Simulation summary

Compound  Symmetry  Method  Remark  Result
amorphous Si44H30C19O7 at 2.209 g/cm³  -  r2SCAN+rVV10  a learned potential made the glass  harmonic cV at 100 K 0.252 kJ/(kg K); harmonic cV at 150 K 0.428 kJ/(kg K); harmonic cV at 200 K 0.589 kJ/(kg K); harmonic cV at 250 K 0.728 kJ/(kg K); harmonic cV at 300 K 0.844 kJ/(kg K); harmonic cV at 400 K 1.02 kJ/(kg K)
BaLaAlSe4  P21/m  r2SCAN+rVV10  -  principal EFG component Vzz at the Ba site -5.38 ×10²¹ V/m²; asymmetry parameter of the electric field gradient at Ba 0.28; Ba NQCC (absolute value) 30.7 MHz; frequency of the uppermost Ba NQR line 15.6 MHz; principal EFG component Vzz at the La site 9.31 ×10²¹ V/m²; asymmetry parameter of the electric field gradient at La 0.89